| crystal | symmetry | functional | remark | ω_max(Γ) [cm-1] |
|---|---|---|---|---|
| rhombohedral Al3 As1 Bi4 In2 | #160 | PET-OMAD-S (machine-learned potential) | without LO-TO splitting | 288 |